First-principles data

| Compound | Symmetry | Functional | net spin moment [Bohr magnetons per atom] |
|---|---|---|---|
| CrMn₂AsN | I4̄2m, #121 | r2SCAN | 0.00 |
| FeRu₄ZnGa₂ | P4/mmm, #123 | r2SCAN | 0.00 |